First-principles data

La<sub>3</sub>Co<sub>4</sub>Ga<sub>4</sub> (space group I-43m) was studied in r2SCAN, where its Co NQCC (absolute value) equals 21.5 MHz, its highest zero-field quadrupole resonance frequency of the Co nuclei equals 4.51 MHz, its EFG tensor eigenvalue V<sub>zz</sub> for Ga equals -8.71 ×10²¹ V/m², its asymmetry parameter of the electric field gradient at Ga equals 0.05, its Ga NQCC (absolute value) equals 36.0 MHz and its highest zero-field quadrupole resonance frequency of the Ga nuclei equals 18.0 MHz.
Within r2SCAN, RbLiCmO<sub>3</sub> (space group Cmcm) is found to have a Li NQCC (absolute value) of 0.126 MHz and a highest zero-field quadrupole resonance frequency of the Li nuclei of 0.063 MHz.
C<sub>10</sub>H<sub>14</sub>B<sub>2</sub>Cl<sub>4</sub>N<sub>2</sub>O<sub>4</sub>Pt (space group P-1) was studied in r²SCAN+rVV10, where its B NQCC (absolute value) equals 2.90 MHz and its highest zero-field quadrupole resonance frequency of the B nuclei equals 1.47 MHz.
NbCr<sub>2</sub>Si<sub>6</sub> (space group C222) was studied in r2SCAN, where its Cr NQCC (absolute value) equals 7.66 MHz and its highest zero-field quadrupole resonance frequency of the Cr nuclei equals 4.13 MHz.
VMn<sub>4</sub>Ru (space group C2) was studied in r2SCAN, where its Ru NQCC (absolute value) equals 37.0 MHz and its highest zero-field quadrupole resonance frequency of the Ru nuclei equals 11.1 MHz.
Rb<sub>2</sub>MnU<sub>2</sub>Se<sub>6</sub> (space group C2/m) was studied in r²SCAN+rVV10, where its Mn NQCC (absolute value) equals 7.24 MHz and its highest zero-field quadrupole resonance frequency of the Mn nuclei equals 1.98 MHz.
Within r2SCAN, La<sub>2</sub>MgIr<sub>5</sub>B<sub>2</sub> (space group P4/mbm) is found to have a Mg NQCC (absolute value) of 2.61 MHz, a highest zero-field quadrupole resonance frequency of the Mg nuclei of 0.782 MHz, an EFG tensor eigenvalue V<sub>zz</sub> for B of 0.36 ×10²¹ V/m², a B NQCC (absolute value) of 0.353 MHz and a highest zero-field quadrupole resonance frequency of the B nuclei of 0.178 MHz.
Co4Ni4Rh (space group I4/mmm) was studied in r2SCAN, where its Ni NQCC (absolute value) equals 4.04 MHz, its highest zero-field quadrupole resonance frequency of the Ni nuclei equals 2.08 MHz, its EFG tensor eigenvalue V<sub>zz</sub> for Rh equals 1.38 ×10²¹ V/m² and its asymmetry parameter of the electric field gradient at Rh equals 0.00.